Simulation summary

compound & space group & theory & remark & E_mix (ref. PbSn4SeTe4 and PbSn4STe4, both I4/mmm) [meV/atom] \\
\hline
orthorhombic Sn8Pb2SeSTe8 & Cmmm, orthorhombic & AM05 & doubtful: it includes the strain energy of another functional's geometry & 0.160 \\